Simulation summary

The Se vacancy (V_Se) in rhombohedral TlDySe2 (R-3m, #166) was studied in r2SCAN+rVV10 with HSE06 band edges (remark: further charges may be stable), where its ZPL energy for electron capture by the +1 charge state equals 0.88 eV, its lattice reorganization energy λ (e⁻ capture, initial q = +1) equals 0.32 eV, its average vibrational quantum for electron capture by a centre of charge +1 equals 9 meV, its lower bound to the Huang-Rhys S factor for electron capture at a centre in charge state +1 equals 34.2, its classical energy barrier to non-radiative electron capture by the defect in charge state +1 equals 0.25 eV and its emission maximum assuming radiative electron capture by a center of charge +1 equals 0.56 eV.
The As vacancy (V_As) in löllingite (FeAs2) was studied in r2SCAN with HSE06 band edges (remark: further charges may be stable), where its ZPL energy for electron capture by the +2 charge state equals 0.80 eV, its lattice reorganization energy λ (e⁻ capture, initial q = +2) equals 0.11 eV, its average vibrational quantum for electron capture by a centre of charge +2 equals 35 meV, its lower bound to the Huang-Rhys S factor for electron capture at a centre in charge state +2 equals 3.2, its classical energy barrier to non-radiative electron capture by the defect in charge state +2 equals 1.04 eV and its emission maximum assuming radiative electron capture by a center of charge +2 equals 0.69 eV.
Within r2SCAN with HSE06 band edges, La on Ga's site in orthorhombic LaGaO3 (Pnma) is found to have a ZPL energy for electron capture by the +1 charge state of 4.47 eV, a lattice reorganization energy λ (e⁻ capture, initial q = +1) of 1.40 eV, an average vibrational quantum for electron capture by a centre of charge +1 of 57 meV, a lower bound to the Huang-Rhys S factor for electron capture at a centre in charge state +1 of 24.7, a classical energy barrier to non-radiative electron capture by the defect in charge state +1 of 1.67 eV and an emission maximum assuming radiative electron capture by a center of charge +1 of 3.06 eV.
A Sb interstitial (Sb_i) in rhombohedral GeSb2Te4 (R3m, #160) was studied in r2SCAN+rVV10 with HSE06 band edges (remark: further charges may be stable), where its ZPL energy for hole capture by the +2 charge state equals 0.25 eV and its reorganization energy for hole capture by the q = +2 defect equals 0.13 eV.
Within HSE06 hybrid DFT, interstitial Hf in HfZrO4 (P-1) (remark: further charges may be stable) is found to have a ZPL energy for hole capture by the +3 charge state of 3.07 eV, a reorganization energy for hole capture by the q = +3 defect of 0.81 eV, a peak photon energy emitted if hole capture by the +3 charge state is radiative of 2.25 eV and an emission bandwidth at room temperature for hole capture by a center of charge +3 of 0.58 eV.
An Al interstitial (Al_i) in monoclinic Rb2NaAl6F21 (C2, #5) was studied in r2SCAN with HSE06 band edges (remark: By its imaginary polar vibration the perfect crystal would distort at 0 K, and these numbers are for the undistorted form), where its ZPL energy for hole capture by the 0 charge state equals 7.51 eV, its reorganization energy for hole capture by the q = 0 defect equals 1.10 eV, its average phonon energy for hole capture in charge state 0 equals 60 meV, its lower bound on the HR factor for hole capture at charge 0 equals 18.4, its classical barrier for nonradiative hole capture in charge state 0 equals 9.36 eV and its peak photon energy emitted if hole capture by the 0 charge state is radiative equals 6.41 eV.
Within r2SCAN with HSE06 band edges, Mn replacing Nb (Mn_Nb) in monoclinic SrNb2O6 (4e (0.01, 0.53, 0.14)) is found to have a ZPL energy for electron capture by the 0 charge state of 3.16 eV, a lattice reorganization energy λ (e⁻ capture, initial q = 0) of 0.99 eV, an average vibrational quantum for electron capture by a centre of charge 0 of 68 meV, a lower bound to the Huang-Rhys S factor for electron capture at a centre in charge state 0 of 14.6, a classical energy barrier to non-radiative electron capture by the defect in charge state 0 of 1.19 eV and an emission maximum assuming radiative electron capture by a center of charge 0 of 2.17 eV.
Within r2SCAN with HSE06 band edges, Be on B's site in YBS3O12 (C2/c) (remark: further charges may be stable) is found to have a ZPL energy for electron capture by the 0 charge state of 5.66 eV, a lattice reorganization energy λ (e⁻ capture, initial q = 0) of 1.57 eV, an average vibrational quantum for electron capture by a centre of charge 0 of 84 meV, a lower bound to the Huang-Rhys S factor for electron capture at a centre in charge state 0 of 18.7, a classical energy barrier to non-radiative electron capture by the defect in charge state 0 of 2.66 eV and an emission maximum assuming radiative electron capture by a center of charge 0 of 4.09 eV.
Cl on O's site in C19H13BrO3S (P-1) (site 2i at 0.25 0.84 0.4) was studied in r2SCAN+rVV10 with HSE06 band edges, where its ZPL energy for electron capture by the 0 charge state equals 1.98 eV, its lattice reorganization energy λ (e⁻ capture, initial q = 0) equals 0.85 eV, its average vibrational quantum for electron capture by a centre of charge 0 equals 47 meV, its classical energy barrier to non-radiative electron capture by the defect in charge state 0 equals 0.38 eV, its emission maximum assuming radiative electron capture by a center of charge 0 equals 1.13 eV and its luminescence band width at room temperature for capture of an electron by the defect with charge 0 equals 0.56 eV.
Mg on Ga's site in BaGa2Si2O8 (C2/c) (site 8f at 0.13 0.43 0.89) was studied in r2SCAN with HSE06 band edges (remark: further charges may be stable), where its ZPL energy for electron capture by the 0 charge state equals 3.95 eV, its lattice reorganization energy λ (e⁻ capture, initial q = 0) equals 1.51 eV, its average vibrational quantum for electron capture by a centre of charge 0 equals 70 meV, its classical energy barrier to non-radiative electron capture by the defect in charge state 0 equals 0.99 eV, its emission maximum assuming radiative electron capture by a center of charge 0 equals 2.44 eV and its luminescence band width at room temperature for capture of an electron by the defect with charge 0 equals 0.82 eV.
Within HSE06 hybrid DFT, F replacing O (F_O) in orthorhombic BaTi4O9 (Pmmn, #59) (4e (0.25, 0.6, 0.94)) (remark: further charges may be stable) is found to have a ZPL energy for hole capture by the 0 charge state of 3.81 eV, a reorganization energy for hole capture by the q = 0 defect of 1.08 eV, an average phonon energy for hole capture in charge state 0 of 85 meV, a lower bound on the HR factor for hole capture at charge 0 of 12.7, a classical barrier for nonradiative hole capture in charge state 0 of 1.72 eV and a peak photon energy emitted if hole capture by the 0 charge state is radiative of 2.73 eV.
Within r2SCAN+rVV10 with HSE06 band edges, Si replacing B (Si_B) in h-BN (P63/mmc, #194) (remark: The perfect crystal gains by a distortion that a defect or a carrier set off in another calculation, so it is probably unstable at 0 K, and these numbers are for the undistorted form) is found to have a ZPL energy for hole capture by the 0 charge state of 2.47 eV, a reorganization energy for hole capture by the q = 0 defect of 0.81 eV, an average phonon energy for hole capture in charge state 0 of 91 meV, a lower bound on the HR factor for hole capture at charge 0 of 8.9, a classical barrier for nonradiative hole capture in charge state 0 of 0.86 eV and a peak photon energy emitted if hole capture by the 0 charge state is radiative of 1.67 eV.
Within r2SCAN with HSE06 band edges, Ba on the Ni site (Ba_Ni) in 2H-BaNiO3 (P63/mmc, #194) (remark: further charges may be stable) is found to have a ZPL energy for electron capture by the +2 charge state of 1.71 eV, a lattice reorganization energy λ (e⁻ capture, initial q = +2) of 0.81 eV, an average vibrational quantum for electron capture by a centre of charge +2 of 56 meV, a classical energy barrier to non-radiative electron capture by the defect in charge state +2 of 0.25 eV, an emission maximum assuming radiative electron capture by a center of charge +2 of 0.91 eV and a luminescence band width at room temperature for capture of an electron by the defect with charge +2 of 0.56 eV.
Nb replacing Hf (Nb_Hf) in triclinic ordered Hf0.875Ti0.125O2 (P1, #1) (Wyckoff position 1a (0.48, 0.48, 0.5)) was studied in r2SCAN with HSE06 band edges (remark: further charges may be stable), where its ZPL energy for hole capture by the 0 charge state equals 3.79 eV, its reorganization energy for hole capture by the q = 0 defect equals 0.60 eV, its average phonon energy for hole capture in charge state 0 equals 73 meV, its lower bound on the HR factor for hole capture at charge 0 equals 8.3, its classical barrier for nonradiative hole capture in charge state 0 equals 4.20 eV and its peak photon energy emitted if hole capture by the 0 charge state is radiative equals 3.19 eV.
An O interstitial (O_i) in orthorhombic Ba4PtTi2O10 (Cmce, #64) was studied in r2SCAN with HSE06 band edges (remark: further charges may be stable), where its ZPL energy for hole capture by the -2 charge state equals 1.94 eV, its reorganization energy for hole capture by the q = -2 defect equals 0.78 eV, its average phonon energy for hole capture in charge state -2 equals 32 meV, its lower bound on the HR factor for hole capture at charge -2 equals 24.1, its classical barrier for nonradiative hole capture in charge state -2 equals 0.44 eV and its peak photon energy emitted if hole capture by the -2 charge state is radiative equals 1.17 eV.
Tl replacing Pb (Tl_Pb) in trigonal PbAs2O6 (P-31m, #162) was studied in r2SCAN with HSE06 band edges, where its ZPL energy for electron capture by the 0 charge state equals 2.42 eV, its lattice reorganization energy λ (e⁻ capture, initial q = 0) equals 0.68 eV, its average vibrational quantum for electron capture by a centre of charge 0 equals 66 meV, its lower bound to the Huang-Rhys S factor for electron capture at a centre in charge state 0 equals 10.3, its classical energy barrier to non-radiative electron capture by the defect in charge state 0 equals 1.11 eV and its emission maximum assuming radiative electron capture by a center of charge 0 equals 1.74 eV.
Within r2SCAN with HSE06 band edges, O replacing F (O_F) in α-CaAlF5 (C2/c, #15) (4e (0, 0.06, 0.25)) is found to have a ZPL energy for electron capture by the 0 charge state of 5.55 eV, a lattice reorganization energy λ (e⁻ capture, initial q = 0) of 2.21 eV, an average vibrational quantum for electron capture by a centre of charge 0 of 60 meV, a lower bound to the Huang-Rhys S factor for electron capture at a centre in charge state 0 of 36.7, a classical energy barrier to non-radiative electron capture by the defect in charge state 0 of 1.26 eV and an emission maximum assuming radiative electron capture by a center of charge 0 of 3.34 eV.
Within r2SCAN+rVV10 with HSE06 band edges, Al on Sb's site in Sb2S3 (C2/m) (site 4i at 0.25 0 0.68) (remark: further charges may be stable) is found to have a ZPL energy for electron capture by the -1 charge state of 1.06 eV, a lattice reorganization energy λ (e⁻ capture, initial q = -1) of 1.00 eV, an average vibrational quantum for electron capture by a centre of charge -1 of 16 meV, a lower bound to the Huang-Rhys S factor for electron capture at a centre in charge state -1 of 60.8 and a classical energy barrier to non-radiative electron capture by the defect in charge state -1 of 0.00 eV.
Nb replacing Ti (Nb_Ti) in monoclinic TiGe2O6 (C2/c, #15) was studied in r2SCAN with HSE06 band edges (remark: further charges may be stable), where its ZPL energy for hole capture by the 0 charge state equals 4.30 eV, its reorganization energy for hole capture by the q = 0 defect equals 0.84 eV, its average phonon energy for hole capture in charge state 0 equals 81 meV, its lower bound on the HR factor for hole capture at charge 0 equals 10.5, its classical barrier for nonradiative hole capture in charge state 0 equals 3.54 eV and its peak photon energy emitted if hole capture by the 0 charge state is radiative equals 3.46 eV.
Within r2SCAN+rVV10 with HSE06 band edges, vanadium replacing Zn in monoclinic AgZnGaTe3 (Cm, #8) is found to have a ZPL energy for electron capture by the +1 charge state of 0.78 eV, a lattice reorganization energy λ (e⁻ capture, initial q = +1) of 0.21 eV, an average vibrational quantum for electron capture by a centre of charge +1 of 14 meV, a lower bound to the Huang-Rhys S factor for electron capture at a centre in charge state +1 of 14.7, a classical energy barrier to non-radiative electron capture by the defect in charge state +1 of 0.40 eV and an emission maximum assuming radiative electron capture by a center of charge +1 of 0.57 eV.
The S vacancy (V_S) in orthorhombic Sr3TeS2 (Immm, #71) was studied in r2SCAN+rVV10 with HSE06 band edges (remark: further charges may be stable), where its ZPL energy for electron capture by the +2 charge state equals 1.63 eV, its lattice reorganization energy λ (e⁻ capture, initial q = +2) equals 0.51 eV, its average vibrational quantum for electron capture by a centre of charge +2 equals 18 meV, its lower bound to the Huang-Rhys S factor for electron capture at a centre in charge state +2 equals 27.6, its classical energy barrier to non-radiative electron capture by the defect in charge state +2 equals 0.62 eV and its emission maximum assuming radiative electron capture by a center of charge +2 equals 1.12 eV.
Within r2SCAN with HSE06 band edges, the Zr vacancy (V_Zr) in ferroelectric orthorhombic ZrO2 (remark: further charges may be stable) is found to have a ZPL energy for electron capture by the -1 charge state of 3.73 eV, a lattice reorganization energy λ (e⁻ capture, initial q = -1) of 1.47 eV, an average vibrational quantum for electron capture by a centre of charge -1 of 78 meV, a lower bound to the Huang-Rhys S factor for electron capture at a centre in charge state -1 of 18.8, a classical energy barrier to non-radiative electron capture by the defect in charge state -1 of 0.87 eV and an emission maximum assuming radiative electron capture by a center of charge -1 of 2.26 eV.
Within HSE06 hybrid DFT, Ge replacing S (Ge_S) in 2H-WS2 (P63/mmc, #194) is found to have a ZPL energy for hole capture by the -2 charge state of 1.14 eV, a reorganization energy for hole capture by the q = -2 defect of 0.14 eV, an average phonon energy for hole capture in charge state -2 of 23 meV, a lower bound on the HR factor for hole capture at charge -2 of 6.2, a classical barrier for nonradiative hole capture in charge state -2 of 1.76 eV and a peak photon energy emitted if hole capture by the -2 charge state is radiative of 1.00 eV.
F replacing O (F_O) in monoclinic HfSnSi2O7 (C2, #5) (direct coordinates 0.14 0.19 0.26, Wyckoff symbol 4c) was studied in r2SCAN with HSE06 band edges, where its ZPL energy for hole capture by the 0 charge state equals 2.68 eV, its reorganization energy for hole capture by the q = 0 defect equals 1.52 eV, its average phonon energy for hole capture in charge state 0 equals 36 meV, its classical barrier for nonradiative hole capture in charge state 0 equals 0.22 eV, its peak photon energy emitted if hole capture by the 0 charge state is radiative equals 1.16 eV and its emission bandwidth at room temperature for hole capture by a center of charge 0 equals 0.71 eV.